Simulation summary

[SevenNet-l3i5 (machine-learned potential)] Al4 Fe1 Sc2 Sn2 (space group #139): conventional cell volume = 345.4 Å³, number of formula units Z = 2
[DFT-r2SCAN] Mg2 Pt3 Zr1 (space group #164): unit cell volume = 202.0 Å³, number of atoms in the cell = 12, volume per atom = 16.83 Å³
[DFT-HSE06] MgCd3Zn2S6 (space group Cm): unit cell volume (Z = 2) = 554.0 Å³
[SevenNet-0 (machine-learned potential)] Al1 Au2 Ca1 S4 (space group #121): cell volume = 331.5 Å³, number of atoms in the cell = 16
[DFT-PBEsol] Ba3SrFe2Se9 (space group P3m1) (remark: not the ground state): volume of the unit cell = 417.4 Å³, number of atoms in the cell = 15
[DFT-PBEsol] Au1 Pt5 (space group #10): unit-cell volume = 92.03 Å³, number of formula units Z = 1, volume per atom = 15.34 Å³
[DFT-r2SCAN] palladium sesquioxide (Pd2O3) (space group #167): unit cell volume (hexagonal axes, Z = 6) = 340.8 Å³, volume per atom = 11.36 Å³
[DFT-PBEsol] Hf1 Mg1 Zr2 (space group #25): unit cell volume = 87.45 Å³, number of formula units Z = 1, volume per atom = 21.86 Å³
[DFT-PBEsol] B16 Ca1 Mg3 (space group #6): conventional cell volume = 180.9 Å³, number of formula units Z = 1, volume per atom = 9.045 Å³
[PET-OMAD-S (machine-learned potential)] Hf1 V5 (space group #10): unit cell volume (Z = 1) = 85.65 Å³
[DFT-r2SCAN] Cd2SbBr2 (space group P21/c): unit cell volume = 649.6 Å³, number of atoms in the cell = 20, volume per atom = 32.48 Å³
[rev-vdW-DF2] Mo2 S3 Se1 (space group #26): cell volume V (12 atoms) = 226.6 Å³
[r2SCAN+rVV10] Cu6Mn13Ga5Te24 (space group C222): unit cell volume = 2764 Å³, number of atoms in the cell = 96
[r2SCAN+rVV10] HgBeSe2 (space group P41212): unit cell volume (16 atoms) = 367.2 Å³
[DFT-r2SCAN] CaNi3Si2 (space group P6/mmm): conventional cell volume = 82.90 Å³, number of formula units Z = 1
[DFT-HSE06] Cd1 Ge1 Rb2 Se4 (space group #82): cell volume V = 528.3 Å³, number of formula units Z = 2, volume per atom = 33.02 Å³
[r2SCAN0] Ca1 Sb2 Sr2 (space group #164): volume of the conventional unit cell = 184.1 Å³, number of atoms in the cell = 5, volume per atom = 36.81 Å³
[r2SCAN+rVV10] Ge1 O5 Sr1 Ti1 (space group #14): cell volume V = 404.2 Å³, number of formula units Z = 4, volume per atom = 12.63 Å³
[DFT-r2SCAN] Ge4 Hf1 Na8 Se12 (space group #3): cell volume V = 639.8 Å³, number of formula units Z = 1
[r2SCAN+U] Ba3 Cu2 O5 (space group #71): unit cell volume (20 atoms) = 325.6 Å³
[DFT (LDA)] S2 Sb2 Te1 (space group #8): unit cell volume (Z = 2) = 256.8 Å³
[DFT-r2SCAN] Ge2 Ni1 Pt1 Ti2 (space group #115): unit cell volume (6 atoms) = 97.25 Å³, volume per atom = 16.21 Å³
[SCAN+rVV10] Hf1 N2 Ti1 (space group #166): conventional cell volume (hexagonal axes) = 125.7 Å³, number of formula units Z = 3
[PET-MAD-S 1.6 (machine-learned potential)] Cs2AgF4 (space group I4/mmm): conventional cell volume (14 atoms) = 289.9 Å³